Computed values

compound & symmetry & functional & remark & result \\
\hline
orthorhombic AgCu$_2$AsS$_4$ & Pmn2$_1$ & r²SCAN & - & unit cell volume (Z = 2) 311.0 Å³ \\
N$_{2}$OSiTi & No. 9 & PBEsol & - & unit cell volume (Z = 4) 281.8 Å³; volume per atom 14.09 Å³ \\
Ni$_{3}$Sc$_{2}$V$_{11}$ & No. 123 & PBEsol & - & unit cell volume (Z = 1) 213.1 Å³ \\
Al$_{4}$Ni$_{3}$Pt & No. 229 & LDA & - & unit cell volume 194.3 Å³; number of formula units Z 2 \\
W7Co6 & R-3m & PBEsol & - & unit cell volume (hexagonal axes) 502.2 Å³; number of atoms in the cell 39 \\
ClCsF$_{4}$ & No. 12 & HSE06 & - & unit cell volume 247.1 Å³; number of formula units Z 2 \\
AcGaO$_{3}$ & No. 167 & r²SCAN+U & - & unit cell volume (hexagonal axes) 369.6 Å³; number of formula units Z 6; volume per atom 12.32 Å³ \\
Sr3SiO5 & I4/mcm & rigid-ion Morse (force field) & - & unit cell volume (36 atoms) 529.1 Å³ \\
C$_{4}$H$_{8}$N$_{10}$S$_{8}$ & No. 2 & r²SCAN+D4 & - & unit cell volume (30 atoms) 406.4 Å³ \\
Al$_{2}$FeHg$_{2}$Mn$_{3}$ & No. 69 & PBEsol & - & unit cell volume 460.9 Å³; number of formula units Z 4 \\
Zn8WTe7O32 & C2 & r²SCANh & - & unit cell volume (96 atoms) 1058 Å³ \\
CoGe$_{2}$Mn$_{2}$Pd & No. 187 & MACE-MPA-0 (machine-learned potential) & - & unit cell volume 82.86 Å³; number of formula units Z 1 \\
Sc3Ag3VSe8 & R-3m & r²SCAN & - & unit cell volume (hexagonal axes, Z = 3) 1021 Å³ \\
BaO$_{6}$SrZr$_{2}$ & No. 123 & PBE & - & unit cell volume 147.6 Å³; number of atoms in the cell 10; volume per atom 14.76 Å³ \\
MgS$_{4}$Te$_{2}$Zn$_{5}$ & No. 146 & HSE06 & - & unit cell volume (hexagonal axes, Z = 3) 837.7 Å³ \\
MnPSe3 & R-3 & revPBE & it relaxed far from the starting structure & unit cell volume (hexagonal axes, 30 atoms) 1035 Å³ \\
Al$_{5}$Ti & No. 8 & SevenNet-l3i5 (machine-learned potential) & - & unit cell volume (Z = 2) 193.9 Å³; volume per atom 16.16 Å³ \\
GaN$_{2}$Y & No. 156 & SevenNet-0+D3(BJ) (machine-learned potential) & doubtful: it relaxed to a cell whose proportions differ from the given one's by over 8% & unit cell volume 60.30 Å³; number of atoms in the cell 4 \\
BaSeTe & No. 38 & r²SCAN+rVV10 & - & unit cell volume (12 atoms) 405.4 Å³ \\
BO$_{4}$W & No. 38 & r²SCAN & - & unit cell volume 231.8 Å³; number of atoms in the cell 24 \\
full-Heusler GaRu$_{2}$V & - & r²SCAN & - & unit cell volume 213.1 Å³; number of atoms in the cell 16 \\
Hf$_{3}$O$_{8}$Sn & No. 24 & PBEsol & - & unit cell volume 662.9 Å³; number of atoms in the cell 48 \\
AlMn$_{2}$Pd$_{9}$ & No. 164 & PBEsol & - & unit cell volume (12 atoms) 171.0 Å³ \\
Be$_{3}$CdS$_{3}$Se & No. 25 & PBEsol & - & unit cell volume (Z = 1) 137.2 Å³ \\